First-principles data

## Hf<sub>4</sub>Zr<sub>2</sub>FeAs<sub>2</sub> [Amm2]
vdW-DF-cx results
unit-cell volume (18 atoms): 332.5 Å³

## PbCdTe<sub>2</sub> [Pmc2<sub>1</sub>]
PET-OMat-S (machine-learned potential) results
unit-cell volume (Z = 2): 329.7 Å³

## NaBH<sub>4</sub>S<sub>4</sub> [Pc]
r²SCAN results
unit-cell volume: 348.0 Å³
number of formula units Z: 2

## Mn3PO7 [R3m]
GGA-PBEsol results
unit-cell volume (hexagonal axes): 378.7 Å³
number of formula units Z: 3

## NbWS3Te [P3m1]
r2SCAN+D3(BJ) results
unit-cell volume (Z = 1): 121.7 Å³

## FeCuC5N6O [I4mm]
r2SCAN+rVV10 results
unit-cell volume: 541.5 Å³
number of atoms in the cell: 28

## VO<sub>2</sub> [Fmm2]
LDA results
remark: doubtful: the cell isn't fully relaxed
unit-cell volume (12 atoms): 118.0 Å³

## hexagonal La<sub>2</sub>O<sub>3</sub>
GGA-PBEsol results
unit-cell volume: 79.69 Å³
number of atoms in the cell: 5

## Zr<sub>2</sub>CSi [Pmm2]
PET-MAD-S 1.6 (machine-learned potential) results
unit-cell volume (Z = 1): 67.69 Å³

## Ti<sub>6</sub>IrCo [I4/mmm]
r²SCAN results
unit-cell volume (16 atoms): 250.2 Å³
volume per atom: 15.64 Å³

## Mn<sub>2</sub>Co<sub>4</sub>GaSn [R-3m]
r²SCAN results
unit-cell volume (hexagonal axes): 296.2 Å³
number of atoms in the cell: 24

## Na<sub>5</sub>LiO<sub>6</sub> [Cm]
r²SCAN results
unit-cell volume (Z = 2): 299.1 Å³
volume per atom: 12.46 Å³

## Ca5MnBr12 [C2/m]
r2SCAN+U+rVV10 results
unit-cell volume (36 atoms): 1126 Å³

## tetragonal MgF<sub>2</sub>
GGA-PBEsol results
unit-cell volume (6 atoms): 65.36 Å³

## NbAs [I4<sub>1</sub>md]
r²SCAN results
unit-cell volume (8 atoms): 140.5 Å³

## RbInSe [Cmcm]
WC results
unit-cell volume (12 atoms): 372.1 Å³

## HfO2 [Pca21]
PET-OMAD-S (machine-learned potential) results
unit-cell volume (Z = 4): 131.1 Å³

## AgAuS [P2<sub>1</sub>/m]
PET-OMat-S+D3(BJ) (machine-learned potential) results
unit-cell volume (6 atoms): 130.6 Å³
volume per atom: 21.76 Å³

## Y<sub>3</sub>Sc<sub>2</sub>Al<sub>3</sub>O<sub>12</sub> garnet
r²SCAN results
unit-cell volume (160 atoms): 1875 Å³
volume per atom: 11.72 Å³

## ZrAg5Ga [P4/mmm]
r2SCAN+SOC results
unit-cell volume: 133.0 Å³
number of formula units Z: 1
volume per atom: 18.99 Å³

## HfB [Cmcm]
GGA-PBEsol results
unit-cell volume (8 atoms): 101.4 Å³
volume per atom: 12.67 Å³

## Sn<sub>2</sub>GeTe<sub>3</sub> [P-3m1]
GGA-PBE results
unit-cell volume (6 atoms): 186.2 Å³
volume per atom: 31.03 Å³

## Na3As [P63/mmc]
PW91 results
unit-cell volume: 205.4 Å³
number of atoms in the cell: 8

## SnSiO<sub>4</sub> [P-6m2]
SevenNet-l3i5+D3(BJ) (machine-learned potential) results
unit-cell volume: 271.8 Å³
number of formula units Z: 2

## α-B [R-3m]
MACE-MPA-0 (machine-learned potential) results
unit-cell volume (hexagonal axes, 36 atoms): 258.1 Å³
volume per atom: 7.171 Å³

## Be<sub>2</sub>HgZnSeTe<sub>3</sub> [Pmm2]
GGA-PBEsol results
unit-cell volume: 199.8 Å³
number of formula units Z: 1

## Sc<sub>3</sub>As<sub>2</sub>S [P-3m1]
MS0 results
unit-cell volume: 118.8 Å³
number of formula units Z: 1

## MgGeO<sub>3</sub> [R32]
r²SCAN results
unit-cell volume (hexagonal axes): 288.0 Å³
number of atoms in the cell: 30

## NaLuRuH<sub>6</sub> [F-43m]
r2SCAN+D3(BJ)-ATM results
unit-cell volume: 322.2 Å³
number of atoms in the cell: 36

## Fe<sub>3</sub>W [Fm-3m]
EAM (force field) results
unit-cell volume: 196.2 Å³
number of formula units Z: 4
volume per atom: 12.26 Å³

## La<sub>6</sub>Sn<sub>3</sub>N<sub>2</sub> [I4/mmm]
r²SCAN results
unit-cell volume (Z = 2): 659.8 Å³

## Zn<sub>3</sub>O [P3m1]
r²SCAN results
unit-cell volume (4 atoms): 54.08 Å³